- K2MgCrF6 in Pmc21: r2SCAN+U cell volume (Z = 2) 272.0 Å³